Calculated properties

At the dielectric-dependent PBE0 level, a-Ti$_{0.8}$Tm$_{0.2}$O$_{1.9}$ on a 4H-SiC substrate (remark: a learned potential made the glass; 4f levels left out) shows a computed electronic band gap of the insulating layer of 4.822 eV. At the dielectric-dependent PBE0 level, a-AlO$_{1.29}$N$_{0.14}$ on a GaSb substrate (remark: a learned potential made the glass; this method failed its lab check) shows a computed electronic band gap of the insulating layer of 6.480 eV. At the dielectric-dependent PBE0 level, a-La$_{0.8}$Si$_{0.2}$O$_{1.6}$ on a 4H-SiC substrate (remark: a learned potential made the glass) shows a computed electronic band gap of the insulating layer of 5.835 eV. At the dielectric-dependent PBE0 level, a-Ta$_{0.8}$Zr$_{0.2}$O$_{2.4}$ on a GaN substrate (remark: a learned potential made the glass) shows a computed electronic band gap of the insulating layer of 5.563 eV. According to dielectric-dependent PBE0, a-BeHfO$_{3}$ on a GaN substrate (remark: a learned potential made the glass) has a computed electronic band gap of the insulating layer of 6.545 eV. According to dielectric-dependent PBE0, a-SiO$_{1.71}$N$_{0.19}$ on a GaSb substrate (remark: a learned potential made the glass; this method failed its lab check) has a computed electronic band gap of the insulating layer of 8.546 eV. At the dielectric-dependent PBE0 level, a-HfTiO$_{4}$ on a GaP substrate (remark: a learned potential made the glass; this method failed its lab check) shows a computed electronic band gap of the insulating layer of 5.129 eV. According to dielectric-dependent PBE0, amorphous HfO2 on SiGe (remark: a learned potential made the glass; this method failed its lab check) has a computed electronic band gap of the insulating layer of 6.232 eV. At the dielectric-dependent PBE0 level, a-Hf$_{0.8}$Al$_{0.2}$O$_{1.9}$ on a 1L-MoSe$_{2}$ substrate (remark: a learned potential made the glass; this method failed its lab check) shows a computed electronic band gap of the insulating layer of 6.390 eV. According to dielectric-dependent PBE0, a-TaO$_{1.82}$N$_{0.45}$ on a 4H-SiC substrate (remark: a learned potential made the glass) has a computed electronic band gap of the insulating layer of 4.17 eV.